Calculated properties

hexagonal InGaO3 in #194, sheared by +0.75% between the [0001] and [11-20] axes
functional: HSE06+BSE
refractive index n at 589 nm with electron-hole interaction: 2.112